With r2SCAN+rVV10, we obtain for orthorhombic Cs2K2MgIn2As4 [Pbcm, No. 57] a volume of the conventional unit cell of 1442 Å³, a number of formula units Z of 4 and a volume per atom of 32.78 Å³.

With r2SCAN+rVV10, we obtain for Ga5P2AsSb2 [Imm2] a volume of the conventional unit cell (20 atoms) of 474.3 Å³ and a volume per atom of 23.72 Å³.

With r2SCAN+rVV10, we obtain for monoclinic CsNaSnBr4 [P21/m, No. 11] a volume of the conventional unit cell (Z = 2) of 497.0 Å³.

With r2SCAN meta-GGA, we obtain for Ti2NbWC4 [I-4m2] a volume of the conventional unit cell of 166.6 Å³ and a number of atoms in the cell of 16.

Calculations on trigonal HfPt2O6 [P-31m, No. 162] with GGA-PBEsol yield a volume of the conventional unit cell (9 atoms) of 101.1 Å³.

With PET-OMat-S (machine-learned potential), we obtain for rhombohedral Ti3IrNi3Si5 [R3m, No. 160] a volume of the conventional unit cell (hexagonal axes, 36 atoms) of 538.2 Å³ and a volume per atom of 14.95 Å³.

Calculations on tetragonal Sr2Bi2IBr [P4mm, No. 99] with rev-vdW-DF2 yield a volume of the conventional unit cell of 202.1 Å³ and a number of formula units Z of 1.

With optB88-vdW, we obtain for Nb2TiMo [Cmm2] a volume of the conventional unit cell of 136.1 Å³ and a number of formula units Z of 2.